- Cu4S3Se3Zr2 (Cm): PET-OMAD-S+D3(BJ) (machine-learned potential) cell volume V 435.4 Å³, number of formula units Z 2
- AlCoRhTi (F-43m): r²SCAN cell volume V (16 atoms) 213.0 Å³, volume per atom 13.31 Å³
- ScPdAl (Pnma): r²SCAN cell volume V (12 atoms) 210.7 Å³
- Mg2V2Zr (I4/mmm): GGA-PBEsol (remark: not the ground state; doubtful) cell volume V (10 atoms) 177.2 Å³